Task: estimate the r2SCAN result for SnPdY [P-62m].
Answer: DOS at EF 0.55 per eV per atom

Q: What does r2SCAN give for V2Ni5Pt5 [C2/m]?
A: The DOS at EF is 0.90 per eV per atom.

Task: estimate the r2SCAN result for Al2Ni9Mn [P4/mmm].
Answer: DOS at EF 0.56 per eV per atom

Task: estimate the r2SCAN+U result for Sn2MnTeO8 [Cmmm].
Answer: DOS at EF 0.098 per eV per atom

Q: What does r2SCAN give for Sc3AuN [Imma]?
A: The DOS at EF is 0.73 per eV per atom.

Task: estimate the r2SCAN result for Al2Au2Cu5 [C2/m].
Answer: DOS at EF 0.28 per eV per atom

Q: What does r2SCAN give for SnPt2Ca5 [I4/mcm]?
A: The DOS at EF is 0.51 per eV per atom.

Q: What does r2SCAN give for GaPt3Y2Si4 [P-4m2]?
A: The DOS at EF is 0.30 per eV per atom.

Task: estimate the r2SCAN result for Zn12Au6Co [R-3m].
Answer: DOS at EF 0.23 per eV per atom

Task: estimate the r2SCAN result for Ir5La8Sr [C2/m].
Answer: DOS at EF 0.75 per eV per atom

Task: estimate the r2SCAN result for HfRh5As [P4/mmm].
Answer: DOS at EF 0.64 per eV per atom

Q: What does r2SCAN give for Mg4Pd2InAl [P-6m2]?
A: The DOS at EF is 0.32 per eV per atom.

Task: estimate the r2SCAN result for Rh2ScSb [Fm-3m].
Answer: DOS at EF 0.92 per eV per atom

Q: What does r2SCAN give for La2MgZn6 [P-3m1]?
A: The DOS at EF is 0.67 per eV per atom.

Q: What does r2SCAN give for MnPt6Al [P4/mmm]?
A: The DOS at EF is 0.78 per eV per atom.

Task: estimate the r2SCAN result for MoNbB2 [Pmc2_1].
Answer: DOS at EF 0.43 per eV per atom

Task: estimate the r2SCAN result for Ru2MgSi [Cmcm].
Answer: DOS at EF 0.38 per eV per atom

Task: estimate the r2SCAN result for Zn12Tm [I4/mmm].
Answer: DOS at EF 0.18 per eV per atom

Task: estimate the r2SCAN result for Ru4V5Nb [P4/mmm].
Answer: DOS at EF 0.86 per eV per atom

Task: estimate the r2SCAN result for Ir3Mg13 [R-3c].
Answer: DOS at EF 0.52 per eV per atom

Q: What does r2SCAN give for V3AlB4 [Pmmm]?
A: The DOS at EF is 0.45 per eV per atom.

Task: estimate the r2SCAN result for Ga2CuPt2La [Cmmm].
Answer: DOS at EF 0.51 per eV per atom

Task: estimate the r2SCAN result for In4MnCaS8 [R3m].
Answer: DOS at EF 0.007 per eV per atom

Task: estimate the r2SCAN result for La2Ge3Si [Imm2].
Answer: DOS at EF 0.43 per eV per atom